We ran DFT (r2SCAN) on tetragonal ZrMnIr₂ (space group P4/mmm) and found that its Mn-projected spin moment magnitude from a calculation with spin-orbit coupling is 3.91 μB. We ran DFT (r2SCAN) on tetragonal TlCuBr₂F (space group P4/mmm) and found that its Cu-projected spin moment magnitude from a calculation with spin-orbit coupling is 0.53 μB. We ran DFT (r2SCAN) on orthorhombic TiTa₂Rh₃ (space group Cmmm) and found that its Ti-projected spin moment magnitude from a calculation with spin-orbit coupling is 0.15 μB and its net spin moment μS from a spin-orbit calculation is 0.29 μB per formula unit. When orthorhombic TlCdVF₆ (space group Imma) is calculated with r2SCAN+U, the V-projected spin moment magnitude from a calculation with spin-orbit coupling is 1.51 μB. When orthorhombic RaNb₂F₁₁ (space group Ibam) is calculated with DFT (r2SCAN), the Nb-projected spin moment magnitude from a calculation with spin-orbit coupling is 0.24 μB and the net spin moment μS from a spin-orbit calculation is 1.00 μB per formula unit. When HfVAt6 (space group P-31m) is calculated with r2SCAN+rVV10, the V-projected spin moment magnitude from a calculation with spin-orbit coupling is 2.59 μB. We ran r2SCAN+U on orthorhombic Cs₂HgPuBr₆ (space group Pmmn) and found that its Pu-projected spin moment magnitude from a calculation with spin-orbit coupling is 3.89 μB. We ran DFT (r2SCAN) on K3CdNp2O9 (space group P-3m1) and found that its Np-projected spin moment magnitude from a calculation with spin-orbit coupling is 0.47 μB. When CrRhTe4 (space group P2/m) is calculated with r2SCAN+rVV10, the Cr-projected spin moment magnitude from a calculation with spin-orbit coupling is 3.03 μB. We ran DFT (r2SCAN) on orthorhombic HfCo (space group Immm) and found that its Hf-projected spin moment magnitude from a calculation with spin-orbit coupling is 0.12 μB. When monoclinic PuCCl (space group C2/m) is calculated with r2SCAN+rVV10, the Pu-projected spin moment magnitude from a calculation with spin-orbit coupling is 3.98 μB. When monoclinic K₂MnZr₂Te₆ (space group C2/m) is calculated with r2SCAN+rVV10, the Mn-projected spin moment magnitude from a calculation with spin-orbit coupling is 4.43 μB. When monoclinic Cs₃Y₂NpS₆ (space group C2/m) is calculated with r2SCAN+rVV10, the Np-projected spin moment magnitude from a calculation with spin-orbit coupling is 3.49 μB. We ran r2SCAN+rVV10 on K2PuI4Cl2 (space group C2/m) and found that its Pu-projected spin moment magnitude from a calculation with spin-orbit coupling is 3.82 μB. When orthorhombic Rb₂CuPtO₄ (space group Amm2) is calculated with DFT (r2SCAN), the Pt-projected spin moment magnitude from a calculation with spin-orbit coupling is 0.34 μB. When monoclinic SrGaUO₅ (space group C2/c) is calculated with r2SCAN+U, the U-projected spin moment magnitude from a calculation with spin-orbit coupling is 0.83 μB. We ran r2SCAN+rVV10 on monoclinic EuGd₂Te₄ (space group P2/m) and found that its Eu-projected spin moment magnitude from a calculation with spin-orbit coupling is 6.80 μB, its Gd-projected spin moment magnitude from a calculation with spin-orbit coupling is 7.02 μB and its net spin moment μS from a spin-orbit calculation is 20.93 μB per formula unit. We ran r2SCAN+rVV10 on trigonal CsNaPaCl₆ (space group P-31c) and found that its Pa-projected spin moment magnitude from a calculation with spin-orbit coupling is 0.86 μB and its net spin moment μS from a spin-orbit calculation is 0.94 μB per formula unit. We ran DFT (r2SCAN) on orthorhombic NiPt (space group Pmmm) and found that its Ni-projected spin moment magnitude from a calculation with spin-orbit coupling is 0.90 μB. When tetragonal Ti₂Ni₉Pt (space group P4/mmm) is calculated with DFT (r2SCAN), the Pt-projected spin moment magnitude from a calculation with spin-orbit coupling is 0.15 μB and the net spin moment μS from a spin-orbit calculation is 1.29 μB per formula unit. We ran DFT (r2SCAN) on monoclinic K₃HgF₆ (space group P2₁/c) and found that its Hg-projected spin moment magnitude from a calculation with spin-orbit coupling is 0.34 μB and its net spin moment μS from a spin-orbit calculation is 0.97 μB per formula unit. We ran DFT (r2SCAN) on double perovskite Ca₂MgIrO₆ and found that its Ir-projected spin moment magnitude from a calculation with spin-orbit coupling is 1.06 μB and its O-projected spin moment magnitude from a calculation with spin-orbit coupling is 0.16 μB. We ran r2SCAN+rVV10 on monoclinic Rb₂KNpS₄ (space group P2/m) and found that its Np-projected spin moment magnitude from a calculation with spin-orbit coupling is 2.20 μB and its S-projected spin moment magnitude from a calculation with spin-orbit coupling is 0.10 μB. When hexagonal YbFe₆Ge₆ (space group P6/mmm) is calculated with DFT (r2SCAN), the Fe-projected spin moment magnitude from a calculation with spin-orbit coupling is 2.55 μB. We ran DFT (r2SCAN) on cubic HfRhIrIn (space group F-43m) and found that its Rh-projected spin moment magnitude from a calculation with spin-orbit coupling is 0.27 μB, its Ir-projected spin moment magnitude from a calculation with spin-orbit coupling is 0.15 μB and its net spin moment μS from a spin-orbit calculation is 0.44 μB per formula unit. When trigonal LaFeTeO₆ (space group P-31c) is calculated with r2SCAN+U, the Fe-projected spin moment magnitude from a calculation with spin-orbit coupling is 4.02 μB. When monoclinic Rb₃CePu₂S₆ (space group C2/m) is calculated with r2SCAN+rVV10, the Ce-projected spin moment magnitude from a calculation with spin-orbit coupling is 1.01 μB, the Pu-projected spin moment magnitude from a calculation with spin-orbit coupling is 4.56 μB and the net spin moment μS from a spin-orbit calculation is 10.68 μB per formula unit. When rhombohedral K₃Np₃HfS₈ (space group R-3m) is calculated with r2SCAN+rVV10, the Np-projected spin moment magnitude from a calculation with spin-orbit coupling is 3.46 μB and the net spin moment μS from a spin-orbit calculation is 11.60 μB per formula unit. We ran DFT (r2SCAN) on PtAu2F8 (space group P21/c) and found that its Au-projected spin moment magnitude from a calculation with spin-orbit coupling is 0.48 μB and its net spin moment μS from a spin-orbit calculation is 1.89 μB per formula unit. We ran DFT (r2SCAN) on Hf2TiIn3 (space group Cmmm) and found that its Ti-projected spin moment magnitude from a calculation with spin-orbit coupling is 0.99 μB. We ran r2SCAN+rVV10 on monoclinic K₃PbCe₂S₆ (space group C2/m) and found that its Ce-projected spin moment magnitude from a calculation with spin-orbit coupling is 0.54 μB. We ran r2SCAN+rVV10 on monoclinic SrAgMnTe₃ (space group P2₁/m) and found that its Mn-projected spin moment magnitude from a calculation with spin-orbit coupling is 4.20 μB and its net spin moment μS from a spin-orbit calculation is 4.10 μB per formula unit.